Computed values

[r²SCAN] Sc2Ni4Ga3 (R-3m) (remark: the magnetic order is undecided): magnetic moment = 1.0 μB per formula unit
[r²SCAN] Ba5Te3I4 (C2/m): total spin moment per formula unit = 0.00 μB
[rVV10] vanadium(IV) telluride (P63mc) (remark: another spin order may be lower): total spin moment per formula unit = 1.16 μB
[r2SCAN+U+rVV10] LaVF7 (P212121) (remark: the magnetic order is undecided): total magnetic moment = 1.00 μB/formula unit
[HSE06] CsRbLiDyBr6 (Pmmm) (remark: another spin order may be lower): net moment per formula unit = 5.0 μB
[r²SCAN] Hf2O3(OH)2 (P21/c): total magnetic moment per formula unit = 0.00 μB
[r²SCAN] Ti2Pt3Ag (Pbcm): magnetic moment per formula unit = 0.00 μB
[r2SCAN+U] Sr3FeRhO6 (R-3c): net magnetic moment = 5.00 μB/formula unit
[r2SCAN+rVV10] AgMg2InSe4 (Cm): magnetic moment = 0.00 μB/formula unit
[r2SCAN+rVV10] tantalum heminitride (P-31m): magnetic moment = 0.00 μB/formula unit
[LDA] Fe3Ga (I4/mmm): total spin moment per formula unit = 5.67 μB
[N12] FePt4PdAs (P4/mmm): total magnetic moment = 0.00 μB/formula unit
[HSEsol] MnFe5GeGa (Amm2) (remark: another spin order may be lower): magnetic moment = 16.63 μB/formula unit
[r2SCAN+rVV10] Ca2Au2Bi (Cmmm): total magnetization per formula unit = 0.00 μ_B
[r2SCAN+rVV10] BiAsSe3 (R3m): magnetic moment = 0.00 μB per formula unit
[r2SCAN+U] LiNiIrF6 (P42nm): magnetic moment = 0.00 μB/formula unit
[HSE06] Ag2CdGeTe2S2 (C2): net moment per formula unit = 0.00 μB
[LDA] Ti3Rh (Fm-3m) (remark: not the ground state): total magnetization per formula unit = 0.00 μ_B
[r²SCAN] Ba2AlTaN4 (I-4): magnetic moment = 0.00 μB per formula unit
[r2SCAN+rVV10] Ba4GeP4 (P-43n): net magnetisation = 0.00 μB per formula unit
[r²SCAN] Mo3BN5 (P1): magnetic moment = 0.00 μB/formula unit
[MS-PBEl] RuFeAl2 (Fm-3m): magnetic moment = 1.12 μB/formula unit
[r2SCAN+rVV10] Rb3AlSb2 (Ibam): net moment per formula unit = 0.00 μB
[r²SCAN] HTB-ferric fluoride: magnetic moment = 0.00 μB per formula unit